DFT results

tetragonal GeO2, substitutional S on the O site (SO) by HSE06 => zero-phonon line for electron capture in charge state +1 2.46 eV, reorganisation energy λ for electron capture by a centre of charge +1 0.89 eV, average vibrational quantum for electron capture by a centre of charge +1 77 meV, lower bound on the electron–phonon coupling strength (Huang–Rhys S) for electron capture at defect charge +1 11.6, classical barrier for electron capture by multiphonon emission at a center of charge +1 0.69 eV, E_em (radiative e⁻ capture, initial charge +1) 1.57 eV
CsTmZnSe3 (Cmcm), Mg on Tm's site by r2SCAN+rVV10 with HSE06 band edges (remark: further charges may be stable) => zero-phonon line for electron capture in charge state 0 2.43 eV, reorganisation energy λ for electron capture by a centre of charge 0 0.90 eV, average vibrational quantum for electron capture by a centre of charge 0 18 meV, lower bound on the electron–phonon coupling strength (Huang–Rhys S) for electron capture at defect charge 0 50.4, classical barrier for electron capture by multiphonon emission at a center of charge 0 0.65 eV, E_em (radiative e⁻ capture, initial charge 0) 1.53 eV
MoY6O12 (#148), substitutional Nb on the Mo site (NbMo) by r2SCAN with HSE06 band edges => zero-phonon line for electron capture in charge state 0 2.73 eV, reorganisation energy λ for electron capture by a centre of charge 0 1.18 eV, average vibrational quantum for electron capture by a centre of charge 0 52 meV, lower bound on the electron–phonon coupling strength (Huang–Rhys S) for electron capture at defect charge 0 22.6, classical barrier for electron capture by multiphonon emission at a center of charge 0 0.51 eV, E_em (radiative e⁻ capture, initial charge 0) 1.55 eV
CuLi2NaBr4 (#121), Br vacancy defect (VBr) by r2SCAN+rVV10 with HSE06 band edges (remark: further charges may be stable) => zero-phonon energy for hole capture at a centre of charge -1 2.56 eV, vertical emission energy for radiative hole capture by the -1 state 1.50 eV
In2CaS4 (#66), interstitial In (In(i)) by r2SCAN with HSE06 band edges (remark: further charges may be stable) => zero-phonon line for electron capture in charge state +2 2.44 eV, reorganisation energy λ for electron capture by a centre of charge +2 0.40 eV, average vibrational quantum for electron capture by a centre of charge +2 28 meV, lower bound on the electron–phonon coupling strength (Huang–Rhys S) for electron capture at defect charge +2 14.2, classical barrier for electron capture by multiphonon emission at a center of charge +2 2.59 eV, E_em (radiative e⁻ capture, initial charge +2) 2.04 eV
ordered Mg0.25Zn0.75S (#215), substitutional N on the S site (NS) by r2SCAN with HSE06 band edges => zero-phonon line for electron capture in charge state 0 2.78 eV, reorganisation energy λ for electron capture by a centre of charge 0 0.47 eV, average vibrational quantum for electron capture by a centre of charge 0 41 meV, lower bound on the electron–phonon coupling strength (Huang–Rhys S) for electron capture at defect charge 0 11.5, classical barrier for electron capture by multiphonon emission at a center of charge 0 2.83 eV, E_em (radiative e⁻ capture, initial charge 0) 2.31 eV
NbCu3Se2S2 (#35), substitutional F on the S site (FS) by r2SCAN with HSE06 band edges => zero-phonon energy for hole capture at a centre of charge 0 1.49 eV, structural relaxation energy after a defect of charge 0 captures a hole 0.34 eV, average phonon energy for hole capture in charge state 0 24 meV, HR factor S, lower limit (h⁺ capture, charge state 0) 14.1, classical barrier ΔE_b for non-radiative hole capture in the 0 charge state 0.97 eV, vertical emission energy for radiative hole capture by the 0 state 1.15 eV
GaAgTeSe (#9), Se vacancy defect (VSe) by r2SCAN+rVV10 with HSE06 band edges => zero-phonon line for electron capture in charge state 0 0.86 eV, reorganisation energy λ for electron capture by a centre of charge 0 0.97 eV
Ca4Al2Si2O11 (C2), P on Si's site by r2SCAN with HSE06 band edges => zero-phonon energy for hole capture at a centre of charge -3 4.94 eV, structural relaxation energy after a defect of charge -3 captures a hole 1.35 eV, average phonon energy for hole capture in charge state -3 69 meV, HR factor S, lower limit (h⁺ capture, charge state -3) 19.6, classical barrier ΔE_b for non-radiative hole capture in the -3 charge state 2.39 eV, vertical emission energy for radiative hole capture by the -3 state 3.59 eV
NbSe2Cl2 (#2), substitutional O on the Cl site (OCl), 2i site at (0.16, 0.99, 0.78) by r2SCAN+rVV10 with HSE06 band edges => zero-phonon energy for hole capture at a centre of charge -1 1.30 eV, structural relaxation energy after a defect of charge -1 captures a hole 0.45 eV, average phonon energy for hole capture in charge state -1 29 meV, HR factor S, lower limit (h⁺ capture, charge state -1) 15.9, classical barrier ΔE_b for non-radiative hole capture in the -1 charge state 0.39 eV, vertical emission energy for radiative hole capture by the -1 state 0.84 eV
Mg3Nb2O8 (Cmce), Cl on O's site, site 8f at 0 0.0 0.24 by r2SCAN with HSE06 band edges (remark: further charges may be stable) => zero-phonon energy for hole capture at a centre of charge 0 4.75 eV, structural relaxation energy after a defect of charge 0 captures a hole 0.79 eV, average phonon energy for hole capture in charge state 0 84 meV, HR factor S, lower limit (h⁺ capture, charge state 0) 9.4, classical barrier ΔE_b for non-radiative hole capture in the 0 charge state 4.95 eV, vertical emission energy for radiative hole capture by the 0 state 3.96 eV
ordered KMgAs0.5P0.5 (#99), substitutional Co on the Mg site (CoMg) by r2SCAN+rVV10 with HSE06 band edges => zero-phonon energy for hole capture at a centre of charge -1 1.71 eV, structural relaxation energy after a defect of charge -1 captures a hole 0.33 eV, average phonon energy for hole capture in charge state -1 26 meV, HR factor S, lower limit (h⁺ capture, charge state -1) 12.7, classical barrier ΔE_b for non-radiative hole capture in the -1 charge state 1.42 eV, vertical emission energy for radiative hole capture by the -1 state 1.38 eV
anatase TiO2, interstitial Ag (Ag(i)) by HSE06 (remark: further charges may be stable) => zero-phonon energy for hole capture at a centre of charge +1 1.96 eV, structural relaxation energy after a defect of charge +1 captures a hole 0.98 eV, average phonon energy for hole capture in charge state +1 64 meV, HR factor S, lower limit (h⁺ capture, charge state +1) 15.3, classical barrier ΔE_b for non-radiative hole capture in the +1 charge state 0.25 eV, vertical emission energy for radiative hole capture by the +1 state 0.99 eV
chalcopyrite GaAgSe2, antisite Ga on the Ag sublattice (GaAg) by r2SCAN with HSE06 band edges (remark: further charges may be stable) => zero-phonon energy for hole capture at a centre of charge +1 0.97 eV, structural relaxation energy after a defect of charge +1 captures a hole 0.42 eV, average phonon energy for hole capture in charge state +1 18 meV, HR factor S, lower limit (h⁺ capture, charge state +1) 22.6, classical barrier ΔE_b for non-radiative hole capture in the +1 charge state 0.18 eV, vertical emission energy for radiative hole capture by the +1 state 0.56 eV
monoclinic Ti3Bi4O12, interstitial Ti (Ti(i)) by r2SCAN with HSE06 band edges (remark: further charges may be stable) => zero-phonon energy for hole capture at a centre of charge +3 2.90 eV, structural relaxation energy after a defect of charge +3 captures a hole 0.92 eV, average phonon energy for hole capture in charge state +3 54 meV, classical barrier ΔE_b for non-radiative hole capture in the +3 charge state 1.07 eV, vertical emission energy for radiative hole capture by the +3 state 1.98 eV, PL band width W(300 K) for hole capture by the +3 state 0.59 eV
rhombohedral GeTe, interstitial Co (Co(i)) by r2SCAN+rVV10 with HSE06 band edges => zero-phonon energy for hole capture at a centre of charge 0 0.46 eV, structural relaxation energy after a defect of charge 0 captures a hole 0.30 eV